{"compound": "antifluorite Be2C", "system": "(001) biaxial strain, ε = +1.5%", "method": "HSE06@PBE", "calculated bandgap energy [eV]": 1.66}